DFT results

compound	symmetry	system	functional	remark	result
RhTiP	Pnma	-	DFT-r2SCAN	-	bulk modulus B 222 GPa
Sn2PtY3	Pnma	-	DFT-r2SCAN	-	energy above hull (E_hull) 23 meV atom⁻¹; E_coh 5.11 eV per atom; crystal density 7.33 g cm⁻³; ΔHf (incl. SOC) -1.013 eV per atom
NpLa2N4	Pbam	-	DFT-r2SCAN	-	effective mass of electrons 1.30 m₀
Ba2SnSbO6	Fm-3m	119Sn Mössbauer spectrum	DFT-r2SCAN	-	δ(Sn) relative to CaSnO3 or SnO2 0.98 mm/s; ΔEQ(Sn) 0.00 mm/s
scandium tribromide	R-3	electron carriers	HSE06+SOC	-	thermopower at 300 K for a doping level of 1e+18 cm⁻³ -761 μV/K; thermopower at 300 K for a doping level of 1e+19 cm⁻³ -563 μV/K; thermopower at 300 K for a doping level of 1e+20 cm⁻³ -365 μV/K; thermopower at 300 K for a doping level of 1e+21 cm⁻³ -171 μV/K
Au2Ba	P6/mmm	on the lattice of BaCu2	DFT-r2SCAN	-	lowest zone-centre optic mode frequency (negative when imaginary) -58.80 cm^-1
BiBa3Sb2O9	P-3m1	-	DFT-r2SCAN	-	interband ε2 at 3 eV 1.4; interband ε2 at 5 eV 2.8
Sr2Ba3Sb3	P63/mcm	-	r²SCAN+rVV10	-	ab-plane hole mass 1.5 m₀; effective hole mass along the crystallographic c axis 3.7 m₀
Mg4ZnO5	C2/m	-	DFT-r2SCAN	-	mean atomic volume 9.4 A^3/atom
double perovskite MoMgBa2O6	-	-	DFT-r2SCAN	-	ν of the strongest IR band 285 cm^-1; band strength A of the most intense IR absorption 5612 km/mol; total IR intensity 10635 km/mol; frequency of the highest polar LO mode 703 cm^-1
Sr4HfTiO8	Cmmm	-	SevenNet-0 (machine-learned potential)	-	mean atomic volume 14.7 A^3/atom
Al5Cu2	R-3m	neutral aluminum vacancy (V_Al) (next to 9 Al and 3 Cu), 49-atom cell, Al-rich	DFT-PBEsol	-	E_f 0.96 eV
zinc orthostannate	Cmmm	hole transport	HSE06+SOC	-	maximum power factor per unit relaxation time (PF/τ) at 300 K 29 ×10¹⁰ W/(m K² s); maximum power factor per unit relaxation time (PF/τ) at 600 K 52 ×10¹⁰ W/(m K² s); maximum power factor per unit relaxation time (PF/τ) at 900 K 63 ×10¹⁰ W/(m K² s)
In3AsSe3	Cm	chlorine substituting for selenium (Cl_Se), site 2a at 0.18 0 0.09, in the growth that favours it most	r²SCAN+rVV10 with HSE06 band edges	-	formation energy at the VBM for charge state +1 -0.36 eV; formation energy at the VBM for charge state 0 0.53 eV; formation energy at the VBM for charge state -1 1.69 eV
GeTa2O6	Cc	fluorine substituting for oxygen (F_O), site 4a at 0.42 0.42 0.08, in the growth that favours it most	r²SCAN with HSE06 band edges	further charges may be stable	formation energy at the VBM for charge state +1 -1.23 eV; formation energy at the VBM for charge state 0 1.62 eV
MnNi7S16	R-3	-	DFT-r2SCAN	-	shear modulus μ 65 GPa; elastic modulus (E) 157 GPa
Ni2Ta	Immm	-	PET-OMAD-S (machine-learned potential)	without LO-TO splitting	highest optical phonon frequency at Γ 248 cm^-1
Ag2SiTeS4	P1	-	r²SCAN+rVV10	-	stiffness coefficient c24 5.1 GPa; stiffness coefficient c25 -9.3 GPa; stiffness coefficient c26 1.4 GPa; stiffness coefficient c34 7.5 GPa; stiffness coefficient c35 -6.0 GPa; stiffness coefficient c36 0.4 GPa
Cu2Ag	-	slab model of the (11-20) surface, about 8 Å thick ({211} on the underlying cubic axes), with Pt for the outermost Ag	HISS	-	theoretical energy gap 0.00 eV
Be4Te3Se	P-4m2	antimony substituting for tellurium (Sb_Te), site 1a at 0 0 0	r²SCAN with HSE06 band edges	-	no. of unpaired e⁻ (charge 0) 1; no. of unpaired e⁻ (charge -1) 0.00
Ta5Ga3B	P63/mcm	-	DFT-r2SCAN	-	mean atomic volume 15.3 A^3/atom
NbTaC	P31m	-	DFT-r2SCAN	-	lattice constant a 5.417 Å; length of lattice vector c 4.928 Å; crystal density 11.37 g cm⁻³; average nearest-neighbor distance 2.181 Å
MgSrBaP2	Cmc21	-	r²SCAN and r²SCAN+rVV10	signs depend on the cell's orientation	r33 (ionic) -2.69 pm/V; r23 (ionic) 1.37 pm/V; r42 (ionic) 0.77 pm/V; r13 (ionic) 0.26 pm/V; r51 (ionic) 0.05 pm/V
BaO3	Aea2	at 7.5 GPa	DFT-r2SCAN	-	lowest zone-centre optic mode frequency (negative when imaginary) -57.18 cm^-1; mean high-frequency relative permittivity 3.169; directionally averaged long-wavelength refractive index 1.780